wurtzite-derived MoZn$_{3}$N$_{4}$ | r2SCANh | unit cell volume (Z = 2) 193.0 Å³ | volume per atom 12.06 Å³
K$_{2}$O in Pnma | MACE-MPA-0 (machine-learned potential) | unit cell volume (Z = 4) 261.3 Å³ | volume per atom 21.77 Å³
RuVSi in F-43m | PET-OMAD-S (machine-learned potential) | unit cell volume (12 atoms) 180.5 Å³ | volume per atom 15.04 Å³
Cu$_{2}$Rb$_{6}$O$_{5}$ in Cm | r2SCAN meta-GGA | unit cell volume (Z = 2) 566.5 Å³ | volume per atom 21.79 Å³
Mn$_{6}$GeSi in Pm-3 | r2SCAN+rVV10 (remark: doubtful: the run may have ended in a false, metastable or unconverged electronic or spin state) | unit cell volume 92.47 Å³ | number of formula units Z 1 | volume per atom 11.56 Å³
ordered Cd$_{0.8}$Hg$_{0.2}$Se$_{0.2}$Te$_{0.8}$ in Cm | HSE06 hybrid DFT | unit cell volume 679.7 Å³ | number of atoms in the cell 20 | volume per atom 33.98 Å³
Ta5VCN5 in P3m1 | DFT (PBEsol) | unit cell volume (12 atoms) 124.7 Å³
Ni$_{8}$Fe$_{4}$As$_{5}$ in C2/m | DFT (PBE) | unit cell volume 423.3 Å³ | number of formula units Z 2
Al$_{2}$AgLiTe$_{3}$Se in Cm | BEEF-vdW | unit cell volume (16 atoms) 471.1 Å³
Ta$_{2}$Sc$_{3}$N$_{4}$ in P-3m1 | r2SCAN meta-GGA | unit cell volume 107.2 Å³ | number of formula units Z 1
Ba2CaSnTe4 in Cm | HSE06 hybrid DFT | unit cell volume (Z = 4) 1260 Å³
Cu2NiO3 in C2/c | r2SCAN+U | unit cell volume 232.1 Å³ | number of atoms in the cell 24 | volume per atom 9.670 Å³
Ag$_{2}$Cl$_{3}$ in R-3c | PET-OMAD-S (machine-learned potential) | unit cell volume (hexagonal axes) 655.1 Å³ | number of atoms in the cell 30
GaAgZr in Amm2 | MS-B86bl | unit cell volume 109.4 Å³ | number of atoms in the cell 6
1T-NbS2 in P-3m1 | r2SCAN meta-GGA | unit cell volume (3 atoms) 61.08 Å³ | volume per atom 20.36 Å³
GeSb$_{2}$SeTe$_{3}$ in Pm | rev-vdW-DF2 | unit cell volume (14 atoms) 419.0 Å³
CuNiYLa in Amm2 | MACE-MPA-0 (machine-learned potential) | unit cell volume (Z = 2) 179.6 Å³
Ti$_{8}$Ge$_{16}$O$_{47}$Te in P1 | HSE06 hybrid DFT | unit cell volume 942.5 Å³ | number of atoms in the cell 72 | volume per atom 13.09 Å³
SnCu in P2$_{1}$3 | r2SCAN+rVV10 | unit cell volume (8 atoms) 145.8 Å³ | volume per atom 18.22 Å³
beta-PbO$_{2}$ | BEEF-vdW | unit cell volume (Z = 2) 90.60 Å³
FeV$_{2}$B$_{2}$ in P4/mbm | r2SCAN meta-GGA | unit cell volume 93.70 Å³ | number of formula units Z 2
PtNiBa$_{2}$O$_{6}$ in P3m1 | DFT (PBEsol) | unit cell volume (Z = 1) 140.9 Å³ | volume per atom 14.09 Å³
InAl$_{2}$Ga$_{3}$N$_{6}$ in P31m | WC | unit cell volume (12 atoms) 141.4 Å³
ZrTiNi2Ge2 in P-4m2 | DFT (PBEsol) | unit cell volume 93.27 Å³ | number of formula units Z 1 | volume per atom 15.55 Å³